Calculated properties

Q: What does GW (G₀W₀@r2SCAN) give for Bi$_2$Se$_3$ (bismuth triselenide) in C2/m, monoclinic?
A: The calculated energy band gap is 0.90 eV.
Experimentally, Bi2Se3 (tetradymite, R-3m) has a band gap of 0.27 eV (298 K).

Q: What does LDA give for VGaFe$_2$ in P4/mmm, tetragonal?
A: The calculated energy band gap is 0.00 eV.